Computed values

r2SCAN+U run on monoclinic CuFeRu2O6 (#12) finished: maximum on-site magnetic moment = 3.73 μB, saturation magnetisation μ_0M_s = 0.00 T, absolute DOS spin polarization at E_F = 0.00 %, ferromagnetic stabilization energy relative to the lowest competing magnetic order = -43 meV per magnetic atom